Computed values

We ran DFT-r2SCAN on TiGa2Al (I4/mmm) and found that its n(Ti 3d) per atom summed over filled states is 3.1, its barycentre of the filled part of the Ti 3d band referenced to the Fermi energy is -1.58 eV, its n(Ga 4s) per atom summed over filled states is 1.0, its barycentre of the filled part of the Ga 4s band referenced to the Fermi energy is -6.73 eV, its n(Ga 4p) per atom summed over filled states is 2.3 and its barycentre of the filled part of the Ga 4p band referenced to the Fermi energy is -3.83 eV.
When RhPt3Ge4 (Pm) is calculated with DFT-r2SCAN, the n(Ge 4p) per atom summed over filled states is 2.7 and the barycentre of the filled part of the Ge 4p band referenced to the Fermi energy is -4.48 eV.
When PdAuZn (Cm) is calculated with DFT-r2SCAN, the n(Pd 4d) per atom summed over filled states is 9.5, the barycentre of the filled part of the Pd 4d band referenced to the Fermi energy is -2.87 eV, the n(Au 5d) per atom summed over filled states is 9.8, the barycentre of the filled part of the Au 5d band referenced to the Fermi energy is -4.80 eV, the n(Zn 3d) per atom summed over filled states is 10 and the barycentre of the filled part of the Zn 3d band referenced to the Fermi energy is -7.50 eV.
When Zn2InGa4 (Immm) is calculated with DFT-r2SCAN, the n(Zn 3d) per atom summed over filled states is 10, the barycentre of the filled part of the Zn 3d band referenced to the Fermi energy is -7.78 eV, the n(In 5s) per atom summed over filled states is 1.3, the barycentre of the filled part of the In 5s band referenced to the Fermi energy is -4.12 eV, the n(In 5p) per atom summed over filled states is 1.5 and the barycentre of the filled part of the In 5p band referenced to the Fermi energy is -4.61 eV.
We ran r²SCAN+rVV10 on Tl3Pu2TiTe6 (C2/m) and found that its n(Ti 3d) per atom summed over filled states is 2.7, its titanium 3d band centre (filled states only, valence band top at zero) is -1.84 eV, its n(Te 5s) per atom summed over filled states is 1.7, its tellurium 5s band centre (filled states only, valence band top at zero) is -11.09 eV, its n(Te 5p) per atom summed over filled states is 4.4 and its tellurium 5p band centre (filled states only, valence band top at zero) is -2.60 eV.
We ran DFT-r2SCAN on CeBiPuO2 (I4mm) and found that its n(Ce 5d) per atom summed over filled states is 1.5, its barycentre of the filled part of the Ce 5d band referenced to the Fermi energy is -4.35 eV, its n(Ce 4f) per atom summed over filled states is 1.1, its barycentre of the filled part of the Ce 4f band referenced to the Fermi energy is -0.74 eV, its n(Bi 6s) per atom summed over filled states is 1.6 and its barycentre of the filled part of the Bi 6s band referenced to the Fermi energy is -10.55 eV.
We ran DFT-r2SCAN on InNb6S8 (P-3) and found that its n(In 5s) per atom summed over filled states is 1.7, its barycentre of the filled part of the In 5s band referenced to the Fermi energy is -4.11 eV, its n(In 5p) per atom summed over filled states is 1.1, its n(Nb 4d) per atom summed over filled states is 4.2, its barycentre of the filled part of the Nb 4d band referenced to the Fermi energy is -3.06 eV and its n(S 3p) per atom summed over filled states is 4.5.
We ran DFT-r2SCAN on K4AgCd3F12 (Im-3m) and found that its n(F 2p) per atom summed over filled states is 5.8 and its fluorine 2p band centre (filled states only, valence band top at zero) is -3.38 eV.
We ran DFT-r2SCAN on Zr2PdZn16 (R3m) and found that its n(Zr 4d) per atom summed over filled states is 3.8, its barycentre of the filled part of the Zr 4d band referenced to the Fermi energy is -1.83 eV, its n(Pd 4d) per atom summed over filled states is 9.5, its barycentre of the filled part of the Pd 4d band referenced to the Fermi energy is -3.28 eV, its n(Zn 3d) per atom summed over filled states is 10 and its barycentre of the filled part of the Zn 3d band referenced to the Fermi energy is -7.83 eV.
When Y4SbSe2 (Cmcm) is calculated with r²SCAN+rVV10, the n(Y 4d) per atom summed over filled states is 2.2, the barycentre of the filled part of the Y 4d band referenced to the Fermi energy is -2.58 eV, the n(Sb 5s) per atom summed over filled states is 1.5, the barycentre of the filled part of the Sb 5s band referenced to the Fermi energy is -9.91 eV, the n(Sb 5p) per atom summed over filled states is 3.8 and the barycentre of the filled part of the Sb 5p band referenced to the Fermi energy is -3.11 eV.
We ran DFT-r2SCAN on Mg5In2 (Cmcm) and found that its n(In 5s) per atom summed over filled states is 1.6, its barycentre of the filled part of the In 5s band referenced to the Fermi energy is -5.73 eV, its n(In 5p) per atom summed over filled states is 3.4 and its barycentre of the filled part of the In 5p band referenced to the Fermi energy is -2.68 eV.
When C18H12N2O2 (P-1) is calculated with r²SCAN+rVV10, the n(N 2p) per atom summed over filled states is 3.4 and the nitrogen 2p band centre (filled states only, valence band top at zero) is -5.94 eV.
We ran DFT-r2SCAN on LaPd6Sn4 (P-6m2) and found that its n(La 5d) per atom summed over filled states is 2.1, its barycentre of the filled part of the La 5d band referenced to the Fermi energy is -2.45 eV, its n(La 4f) per atom summed over filled states is 0.2, its barycentre of the filled part of the La 4f band referenced to the Fermi energy is -2.04 eV, its n(Pd 4d) per atom summed over filled states is 9.3 and its barycentre of the filled part of the Pd 4d band referenced to the Fermi energy is -3.30 eV.
When Y2Pt3ZnSn4 (P-4m2) is calculated with DFT-r2SCAN, the n(Sn 5s) per atom summed over filled states is 1.4, the barycentre of the filled part of the Sn 5s band referenced to the Fermi energy is -8.23 eV, the n(Sn 5p) per atom summed over filled states is 3.0 and the barycentre of the filled part of the Sn 5p band referenced to the Fermi energy is -3.60 eV.
When SrRhPdSnSb (P4/nmm) is calculated with DFT-r2SCAN, the n(Rh 4d) per atom summed over filled states is 8.6, the barycentre of the filled part of the Rh 4d band referenced to the Fermi energy is -2.35 eV, the n(Pd 4d) per atom summed over filled states is 9.4, the barycentre of the filled part of the Pd 4d band referenced to the Fermi energy is -3.08 eV, the n(Sn 5s) per atom summed over filled states is 1.4 and the barycentre of the filled part of the Sn 5s band referenced to the Fermi energy is -7.72 eV.
When La2Co2GaC (Immm) is calculated with DFT-r2SCAN, the n(Ga 4s) per atom summed over filled states is 1.2, the barycentre of the filled part of the Ga 4s band referenced to the Fermi energy is -6.79 eV, the n(Ga 4p) per atom summed over filled states is 2.4, the barycentre of the filled part of the Ga 4p band referenced to the Fermi energy is -2.25 eV, the n(C 2p) per atom summed over filled states is 3.2 and the barycentre of the filled part of the C 2p band referenced to the Fermi energy is -3.70 eV.